First-principles data

r2SCAN + SOC gives n-type conduction in SnP3O9 (space group P312) a thermoelectric power (TEP) at 900 K with doping of 1e+18 per cubic centimetre of -650 uV/K, a thermoelectric power (TEP) at 900 K with doping of 1e+19 per cubic centimetre of -452 uV/K, a thermoelectric power (TEP) at 900 K with doping of 1e+20 per cubic centimetre of -254 uV/K and a thermoelectric power (TEP) at 900 K with doping of 1e+21 per cubic centimetre of -58 uV/K.

r2SCAN + SOC predicts that valence-band holes in Mg3CdO4 (space group Pmmm) has a thermoelectric power (TEP) at 900 K with doping of 1e+18 per cubic centimetre of 732 uV/K, a thermoelectric power (TEP) at 900 K with doping of 1e+19 per cubic centimetre of 533 uV/K, a thermoelectric power (TEP) at 900 K with doping of 1e+20 per cubic centimetre of 336 uV/K and a thermoelectric power (TEP) at 900 K with doping of 1e+21 per cubic centimetre of 154 uV/K.

r2SCAN + SOC gives electrons in Sr2NF (space group Fd-3m) a thermoelectric power (TEP) at 900 K with doping of 1e+18 per cubic centimetre of -529 uV/K, a thermoelectric power (TEP) at 900 K with doping of 1e+19 per cubic centimetre of -333 uV/K and a thermoelectric power (TEP) at 900 K with doping of 1e+20 per cubic centimetre of -158 uV/K.

r2SCAN + SOC predicts that n-type conduction in zinc selenate (space group Cmcm) has a thermoelectric power (TEP) at 900 K with doping of 1e+18 per cubic centimetre of -518 uV/K, a thermoelectric power (TEP) at 900 K with doping of 1e+19 per cubic centimetre of -322 uV/K and a thermoelectric power (TEP) at 900 K with doping of 1e+20 per cubic centimetre of -143 uV/K.

r2SCAN + SOC predicts that valence-band holes in SrSn4Te5 (space group Immm) (remark: The undoped crystal's own electrons and holes change the coefficient by 10 μV/K or more up to 10¹⁸ per cm³ at 600 K and up to 10¹⁹ at 900 K, and the second set's often at heavier doping and lower temperature too. Those values hang on the gap, and on giving electrons and holes the same relaxation time. r2SCAN usually makes a gap too narrow. HSE06 gives these bands a gap of 0.48 eV) has a thermoelectric power (TEP) at 900 K with doping of 1e+18 per cubic centimetre of 51 uV/K, a thermoelectric power (TEP) at 900 K with doping of 1e+19 per cubic centimetre of 267 uV/K, a thermoelectric power (TEP) at 900 K with doping of 1e+20 per cubic centimetre of 214 uV/K and a thermoelectric power (TEP) at 900 K with doping of 1e+21 per cubic centimetre of 88 uV/K.

HSE06 + SOC gives n-type conduction in CaBi6O4(PO4)4 (space group P-1) a thermoelectric power (TEP) at 900 K with doping of 1e+18 per cubic centimetre of -745 uV/K, a thermoelectric power (TEP) at 900 K with doping of 1e+19 per cubic centimetre of -546 uV/K, a thermoelectric power (TEP) at 900 K with doping of 1e+20 per cubic centimetre of -348 uV/K and a thermoelectric power (TEP) at 900 K with doping of 1e+21 per cubic centimetre of -146 uV/K.

HSE06 + SOC predicts that electrons in Sc2GeO5 (space group C2/c) has a thermoelectric power (TEP) at 900 K with doping of 1e+18 per cubic centimetre of -604 uV/K, a thermoelectric power (TEP) at 900 K with doping of 1e+19 per cubic centimetre of -407 uV/K, a thermoelectric power (TEP) at 900 K with doping of 1e+20 per cubic centimetre of -219 uV/K and a thermoelectric power (TEP) at 900 K with doping of 1e+21 per cubic centimetre of -81 uV/K.

r2SCAN + SOC predicts that holes in Ga2Te3 (space group Imm2) (remark: The undoped crystal's own electrons and holes change the coefficient by 10 μV/K or more up to 10¹⁸ per cm³ at 600 K and up to 10¹⁹ at 900 K, and the second set's often at heavier doping and lower temperature too. Those values, of which some even have their sign reversed, hang on the gap, and on giving electrons and holes the same relaxation time. r2SCAN usually makes a gap too narrow. HSE06 gives these bands a gap of 0.92 eV) has a thermoelectric power (TEP) at 900 K with doping of 1e+18 per cubic centimetre of -110 uV/K, a thermoelectric power (TEP) at 900 K with doping of 1e+19 per cubic centimetre of 177 uV/K, a thermoelectric power (TEP) at 900 K with doping of 1e+20 per cubic centimetre of 244 uV/K and a thermoelectric power (TEP) at 900 K with doping of 1e+21 per cubic centimetre of 72 uV/K.

HSE06 + SOC predicts that n-type conduction in Li2BaMg(PO4)2 (space group P-3) has a thermoelectric power (TEP) at 900 K with doping of 1e+18 per cubic centimetre of -631 uV/K, a thermoelectric power (TEP) at 900 K with doping of 1e+19 per cubic centimetre of -436 uV/K, a thermoelectric power (TEP) at 900 K with doping of 1e+20 per cubic centimetre of -262 uV/K and a thermoelectric power (TEP) at 900 K with doping of 1e+21 per cubic centimetre of -140 uV/K.

r2SCAN + SOC predicts that n-type conduction in rubidium tetrabromoaurate (space group P21/c) (remark: The undoped crystal's own electrons and holes change the coefficient by 10 μV/K or more up to 10¹⁸ per cm³ at 900 K, and the second set's often at heavier doping and lower temperature too. Those values hang on the gap, and on giving electrons and holes the same relaxation time. r2SCAN usually makes a gap too narrow) has a thermoelectric power (TEP) at 900 K with doping of 1e+18 per cubic centimetre of -760 uV/K, a thermoelectric power (TEP) at 900 K with doping of 1e+19 per cubic centimetre of -572 uV/K, a thermoelectric power (TEP) at 900 K with doping of 1e+20 per cubic centimetre of -373 uV/K and a thermoelectric power (TEP) at 900 K with doping of 1e+21 per cubic centimetre of -170 uV/K.

r2SCAN + SOC gives electrons in CaAgSb (space group Pnma) (remark: The undoped crystal's own electrons and holes change the coefficient by 10 μV/K or more up to 10¹⁹ per cm³ at 300 K, up to 10¹⁹ at 600 K and up to 10²⁰ at 900 K, and the second set's often at heavier doping and lower temperature too. Those values, of which some even have their sign reversed, hang on the gap, and on giving electrons and holes the same relaxation time. r2SCAN usually makes a gap too narrow. HSE06 gives these bands a gap of 0.33 eV) a thermoelectric power (TEP) at 900 K with doping of 1e+18 per cubic centimetre of 4 uV/K, a thermoelectric power (TEP) at 900 K with doping of 1e+19 per cubic centimetre of -39 uV/K, a thermoelectric power (TEP) at 900 K with doping of 1e+20 per cubic centimetre of -210 uV/K and a thermoelectric power (TEP) at 900 K with doping of 1e+21 per cubic centimetre of -107 uV/K.

r2SCAN + SOC gives valence-band holes in triarsenic acid (space group P-1) (remark: The holes are so heavy that they may hop rather than move in bands, which the calculation assumes) a thermoelectric power (TEP) at 900 K with doping of 1e+18 per cubic centimetre of 866 uV/K, a thermoelectric power (TEP) at 900 K with doping of 1e+19 per cubic centimetre of 668 uV/K, a thermoelectric power (TEP) at 900 K with doping of 1e+20 per cubic centimetre of 469 uV/K and a thermoelectric power (TEP) at 900 K with doping of 1e+21 per cubic centimetre of 272 uV/K.

r2SCAN + SOC predicts that n-type conduction in Zn3BeSe4 (space group P-43m) has a thermoelectric power (TEP) at 900 K with doping of 1e+18 per cubic centimetre of -408 uV/K, a thermoelectric power (TEP) at 900 K with doping of 1e+19 per cubic centimetre of -219 uV/K and a thermoelectric power (TEP) at 900 K with doping of 1e+20 per cubic centimetre of -80 uV/K.

HSE06 + SOC gives holes in BeCdGe2As4 (space group I-4) a thermoelectric power (TEP) at 900 K with doping of 1e+18 per cubic centimetre of 578 uV/K, a thermoelectric power (TEP) at 900 K with doping of 1e+19 per cubic centimetre of 424 uV/K, a thermoelectric power (TEP) at 900 K with doping of 1e+20 per cubic centimetre of 244 uV/K and a thermoelectric power (TEP) at 900 K with doping of 1e+21 per cubic centimetre of 110 uV/K.

r2SCAN + SOC gives electrons in hexagonal BaTiO3 (space group P63/mmc) a thermoelectric power (TEP) at 900 K with doping of 1e+18 per cubic centimetre of -703 uV/K, a thermoelectric power (TEP) at 900 K with doping of 1e+19 per cubic centimetre of -506 uV/K, a thermoelectric power (TEP) at 900 K with doping of 1e+20 per cubic centimetre of -321 uV/K and a thermoelectric power (TEP) at 900 K with doping of 1e+21 per cubic centimetre of -189 uV/K.

r2SCAN + SOC predicts that holes in Zn2SnSiAs4 (space group I-42m) (remark: The undoped crystal's own electrons and holes change the coefficient by 10 μV/K or more up to 10¹⁹ per cm³ at 600 K and up to 10¹⁹ at 900 K, and the second set's often at heavier doping and lower temperature too. Those values, of which some even have their sign reversed, hang on the gap, and on giving electrons and holes the same relaxation time. r2SCAN usually makes a gap too narrow. HSE06 gives these bands a gap of 0.69 eV) has a thermoelectric power (TEP) at 900 K with doping of 1e+18 per cubic centimetre of -85 uV/K, a thermoelectric power (TEP) at 900 K with doping of 1e+19 per cubic centimetre of 138 uV/K, a thermoelectric power (TEP) at 900 K with doping of 1e+20 per cubic centimetre of 248 uV/K and a thermoelectric power (TEP) at 900 K with doping of 1e+21 per cubic centimetre of 118 uV/K.

HSE06 + SOC gives n-type conduction in Cu2CdGeSe3S (space group Cm) a thermoelectric power (TEP) at 900 K with doping of 1e+18 per cubic centimetre of -381 uV/K, a thermoelectric power (TEP) at 900 K with doping of 1e+19 per cubic centimetre of -200 uV/K and a thermoelectric power (TEP) at 900 K with doping of 1e+20 per cubic centimetre of -101 uV/K.

HSE06 + SOC gives holes in BeZnSi2As4 (space group I-4) a thermoelectric power (TEP) at 900 K with doping of 1e+18 per cubic centimetre of 645 uV/K, a thermoelectric power (TEP) at 900 K with doping of 1e+19 per cubic centimetre of 448 uV/K, a thermoelectric power (TEP) at 900 K with doping of 1e+20 per cubic centimetre of 260 uV/K and a thermoelectric power (TEP) at 900 K with doping of 1e+21 per cubic centimetre of 115 uV/K.

r2SCAN + SOC predicts that valence-band holes in CuAu-ordered copper aluminum disulfide has a thermoelectric power (TEP) at 900 K with doping of 1e+18 per cubic centimetre of 786 uV/K, a thermoelectric power (TEP) at 900 K with doping of 1e+19 per cubic centimetre of 588 uV/K, a thermoelectric power (TEP) at 900 K with doping of 1e+20 per cubic centimetre of 392 uV/K and a thermoelectric power (TEP) at 900 K with doping of 1e+21 per cubic centimetre of 213 uV/K.

HSE06 + SOC gives n-type conduction in copper(I) tetracyanoborate (space group P-43m) a thermoelectric power (TEP) at 900 K with doping of 1e+18 per cubic centimetre of -882 uV/K, a thermoelectric power (TEP) at 900 K with doping of 1e+19 per cubic centimetre of -683 uV/K, a thermoelectric power (TEP) at 900 K with doping of 1e+20 per cubic centimetre of -485 uV/K and a thermoelectric power (TEP) at 900 K with doping of 1e+21 per cubic centimetre of -287 uV/K.

HSE06 + SOC predicts that electrons in GeSiSe3 (space group C2/m) has a thermoelectric power (TEP) at 900 K with doping of 1e+18 per cubic centimetre of -573 uV/K, a thermoelectric power (TEP) at 900 K with doping of 1e+19 per cubic centimetre of -376 uV/K, a thermoelectric power (TEP) at 900 K with doping of 1e+20 per cubic centimetre of -194 uV/K and a thermoelectric power (TEP) at 900 K with doping of 1e+21 per cubic centimetre of -98 uV/K.

r2SCAN + SOC gives n-type conduction in tribarium silicate (space group I4/mcm) a thermoelectric power (TEP) at 900 K with doping of 1e+18 per cubic centimetre of -762 uV/K, a thermoelectric power (TEP) at 900 K with doping of 1e+19 per cubic centimetre of -564 uV/K, a thermoelectric power (TEP) at 900 K with doping of 1e+20 per cubic centimetre of -365 uV/K and a thermoelectric power (TEP) at 900 K with doping of 1e+21 per cubic centimetre of -164 uV/K.

HSE06 + SOC predicts that n-type conduction in BaAl2O(BO3)2 (space group R32) has a thermoelectric power (TEP) at 900 K with doping of 1e+18 per cubic centimetre of -557 uV/K, a thermoelectric power (TEP) at 900 K with doping of 1e+19 per cubic centimetre of -360 uV/K and a thermoelectric power (TEP) at 900 K with doping of 1e+20 per cubic centimetre of -174 uV/K.

HSE06 + SOC predicts that n-type conduction in BaMgSnSb2 (space group Cmc21) has a thermoelectric power (TEP) at 900 K with doping of 1e+18 per cubic centimetre of -15 uV/K, a thermoelectric power (TEP) at 900 K with doping of 1e+19 per cubic centimetre of -16 uV/K, a thermoelectric power (TEP) at 900 K with doping of 1e+20 per cubic centimetre of -20 uV/K and a thermoelectric power (TEP) at 900 K with doping of 1e+21 per cubic centimetre of -37 uV/K.